At the r²SCAN+rVV10 level, FrGdSe₄ (P4/nbm, No. 125) shows a zz component of the Fr electric-field-gradient tensor in its principal axis system of -27.0 ×10²¹ V/m², an asymmetry parameter of the electric field gradient at Fr of 0.00, a zz component of the Gd electric-field-gradient tensor in its principal axis system of 3.41 ×10²¹ V/m², an asymmetry parameter of the electric field gradient at Gd of 0.00, a Gd quadrupolar coupling magnitude of 105 MHz and a highest-frequency Gd NQR line of 52.3 MHz.

According to AMSET without the carriers' screening of phonons (r²SCAN's bands fitted to HSE06's, with spin-orbit coupling), AgScSe₂ (R3m, No. 160) (temperature: 300, bands: hse06, carriers: holes, doping: 19) has a Seebeck coefficient calculated with AMSET at 300 K and a hole concentration of 10¹⁹ cm⁻³ of 172 μV K⁻¹, a peak thermoelectric power factor (PF) for holes calculated with AMSET at 300 K of 2.6 μW/(cm K²), an AMSET best-axis power factor S²σ at optimal hole doping at 300 K of 3.2 μW/(cm K²), a thermoelectric power factor (PF) anisotropy ratio, best/worst axis, with hole doping optimized for the best axis (AMSET, T = 300 K) of 2.1 and a maximum p-type thermoelectric figure of merit at 300 K (assumed κL) of 0.07.

According to HSEsol, LiGdMg₁₄Se₁₆ (I4/mmm, No. 139) has an E_f of -1.48 eV atom⁻¹.

At the r2SCAN level, the (121) surface of orthorhombic lanthanum indate shows a surface energy σ of 1.16 J/m^2.

At the r²SCAN+rVV10 level, ZnCr₂O₄ (100) grown on BeO (101̄0) shows a minimum atom–atom distance between film and substrate of 1.61 angstrom.

According to MACE-MPA-0 (machine-learned potential), Ba4BiCl5 (Immm) (remark: without LO-TO splitting) has a top zone-centre optical mode of 166 1/cm.

At the r²SCAN with spin–orbit coupling level, conduction electrons in Ca(AsF₆)₂ (calcium hexafluoroarsenate) (P4̄m2, No. 115) shows a Seebeck coefficient S at T = 300 K and doping concentration 1e+18 cm⁻³ of -471 μV K⁻¹, a Seebeck coefficient S at T = 300 K and doping concentration 1e+19 cm⁻³ of -276 μV K⁻¹, a Seebeck coefficient S at T = 300 K and doping concentration 1e+20 cm⁻³ of -108 μV K⁻¹ and a Seebeck coefficient S at T = 300 K and doping concentration 1e+21 cm⁻³ of -25 μV K⁻¹.

At the r2SCAN level, V₆GaSi (Amm2, No. 38) shows an orbital-resolved DOS at EF for V 3d (eV⁻¹ per V atom) of 0.58, an orbital-resolved DOS at EF for Ga 4s (eV⁻¹ per Ga atom) of 0.009, an orbital-resolved DOS at EF for Ga 4p (eV⁻¹ per Ga atom) of 0.13 and an orbital-resolved DOS at EF for Si 3p (eV⁻¹ per Si atom) of 0.081.

According to PBE0, F on O's site next to a vacancy of Hf in HfZrO4 (Pc) (an ordered alloy) (remark: F_O–v_Hf can rearrange into a lower defect; v_Hf can rearrange into a lower defect) has an association energy ((F_O–V_Hf)⁻³ formed from F_O⁺¹ + V_Hf⁻⁴, positive = bound) of 1.55 eV.

At the HSE03 level, the Cu_Pd defect (13-fold site) in Pd₃B (Pnma, No. 62) (on 1 of 24 sublattice sites) shows a density of states within about 0.4 eV of the Fermi energy of 0.299 states/eV per atom.

At the r2SCAN level, Ni₉AlSn₂ (P4/mmm, No. 123) (remark: metallic, and in good metals electrons carry most of the heat) shows a K/μ of 2.13, a longitudinal sound velocity of 5.83 km s⁻¹, a transverse sound velocity of 3.13 km s⁻¹, an average sound speed v_avg of 3.50 km s⁻¹, a Debye temperature of 454 K and a minimal lattice thermal conductivity (k_min) of 1.3 W m⁻¹ K⁻¹.

At the B1WC level, Sr₂Ta₂O₇ (strontium pyrotantalate) (C2/m, No. 12) (lattice parameters set to Sr₂Bi₂O₇ values) shows a theoretical minimum direct band gap of 5.721 eV. Experimentally, unstrained Sr2Ta2O7 (Cmcm) has a band gap of 4.5 eV.

At the r2SCAN level, Sr₃LaIn₂ (Pmc2₁, No. 26) shows an electron occupation of the 5p subshell per indium atom of 3.2 and a centroid of the occupied In 5p PDOS (EF = 0) of -0.85 eV.

According to SevenNet-l3i5 (machine-learned potential), MnCo₂Pb₃ (Cmmm, No. 65) has a lowest optical phonon frequency at Γ (imaginary shown as negative) of 31.38 1/cm.

According to r²SCAN+rVV10, Cs₂AgICl₆ (I4/mmm, No. 139) has a mn* parallel to the (001) plane of 0.086 m0.

According to HSE06, Tl₂BeSnSe₄ (I4̄, No. 82) has a theoretical minimum direct band gap of 2.41 eV, a theoretical Eg^SOC of 1.76 eV and a theoretical lowest direct bandgap including spin-orbit interaction of 2.24 eV.